r2SCAN+rVV10 run on α-In2Se3 monolayer (octahedral In down)/In(101) interface finished: rigid work of separation = 0.532 J/m^2, vertical separation dz at the interface = 2.94 Å, contact work function = 3.98 eV
r2SCAN+rVV10 run on BiOCl monolayer/Ta2Se interface finished: rigid work of separation = 0.276 J/m^2, vertical separation dz at the interface = 3.20 Å, contact work function = 3.756 eV, vacuum level shift on adding the 2D layer = 0.633 eV
r2SCAN+rVV10 run on monolayer Bi2Te3 on TaSe2 finished: rigid work of separation = 0.272 J/m^2, vertical separation dz at the interface = 3.42 Å, contact work function = 5.62 eV, vacuum level shift on adding the 2D layer = -0.273 eV
r2SCAN+rVV10 run on MoSe2 monolayer/TiN(110) interface finished: rigid work of separation = 1.25 J/m^2, vertical separation dz at the interface = 2.48 Å, contact work function = 3.07 eV, vacuum level shift on adding the 2D layer = 1.17 eV
r2SCAN+rVV10 run on BiOCl monolayer/TiN(110) interface (remark: the sheet didn't stay whole) finished: rigid work of separation = 2.474 J/m^2, vertical separation dz at the interface = 2.279 Å, contact work function = 3.103 eV, vacuum level shift on adding the 2D layer = 1.469 eV
r2SCAN+rVV10 run on MoS2 monolayer/Ti(11-20) interface (remark: the sheet didn't stay whole) finished: rigid work of separation = 5.18 J/m^2, vertical separation dz at the interface = 1.65 Å, contact work function = 3.29 eV, vacuum level shift on adding the 2D layer = 1.94 eV
r2SCAN+rVV10 run on monolayer ZrS2 on AuAl2(111) finished: rigid work of separation = 1.02 J/m^2, vertical separation dz at the interface = 2.26 Å, contact work function = 4.50 eV
r2SCAN+rVV10 run on PdS2 monolayer/Mg(0001) interface (remark: the sheet didn't stay whole) finished: rigid work of separation = 2.90 J/m^2, vertical separation dz at the interface = 1.54 Å, contact work function = 3.82 eV, vacuum level shift on adding the 2D layer = 1.33 eV
r2SCAN+rVV10 run on MoSi2N4 monolayer/Nb(100) interface finished: rigid work of separation = 0.769 J/m^2, vertical separation dz at the interface = 2.521 Å, contact work function = 3.650 eV, vacuum level shift on adding the 2D layer = -0.240 eV
r2SCAN+rVV10 run on monolayer WSe2 on ZrC(100) finished: rigid work of separation = 0.521 J/m^2, vertical separation dz at the interface = 3.16 Å, contact work function = 4.10 eV, vacuum level shift on adding the 2D layer = -0.0323 eV
r2SCAN+rVV10 run on monolayer InSe on W(110) (remark: the sheet didn't stay whole) finished: rigid work of separation = 4.73 J/m^2, vertical separation dz at the interface = 1.96 Å, contact work function = 5.03 eV, vacuum level shift on adding the 2D layer = 0.315 eV
r2SCAN+rVV10 run on monolayer MoSi2N4 on Ti2CCl2 finished: rigid work of separation = 0.286 J/m^2, vertical separation dz at the interface = 3.301 Å, contact work function = 4.865 eV, vacuum level shift on adding the 2D layer = -0.015 eV